DFT results

When Ti3Pd4 [I4/mmm] is calculated with EAM (force field), the volume per atom is 16.5 Å^3/atom.